Computed values

Within r2SCAN, orthorhombic SmLuO$_3$ [No. 62] is found to have a unit cell volume (Z = 4) of 280.6 Å³.
Within r2SCAN, tetragonal Nb$_3$Ag$_4$ [No. 139] is found to have a unit cell volume of 247.1 Å³ and a number of atoms in the cell of 14.
tetragonal SrAuZnSi$_2$ [No. 119] was studied in OFR2, where its unit cell volume equals 189.3 Å³, its number of atoms in the cell equals 10 and its volume per atom equals 18.93 Å³.
cubic Cs$_3$TeO$_4$H [No. 215] was studied in AM05, where its unit cell volume (Z = 1) equals 248.5 Å³.
Within r2SCAN, tetragonal BiTaO$_4$ [No. 141] is found to have a unit cell volume of 378.7 Å³ and a number of atoms in the cell of 24.
monoclinic RuCoNi$_2$ [No. 12] was studied in SevenNet-l3i5 (machine-learned potential), where its unit cell volume (Z = 2) equals 92.86 Å³.
Mg5IrPt5Zn [Imm2] was studied in r2SCAN, where its unit cell volume equals 362.2 Å³ and its number of atoms in the cell equals 24.
Within PBEsol, trigonal La$_9$Ni$_2$Sn$_3$ [No. 164] is found to have a unit cell volume (Z = 1) of 410.1 Å³.
hexagonal Ca$_2$Mg$_3$Ir [No. 194] was studied in r2SCAN, where its unit cell volume equals 279.0 Å³ and its number of atoms in the cell equals 12.
Within MACE-MPA-0 (machine-learned potential), BAl2As2Sb [Pm] is found to have a unit cell volume of 260.5 Å³ and a number of formula units Z of 2.
Within r2SCAN, triclinic TaRh$_3$Ge$_3$ [No. 1] is found to have a unit cell volume (77 atoms) of 1234 Å³ and a volume per atom of 16.02 Å³.
Within r2SCAN, cubic Ba$_2$CePtO$_6$ [No. 225] is found to have a unit cell volume (40 atoms) of 600.4 Å³ and a volume per atom of 15.01 Å³.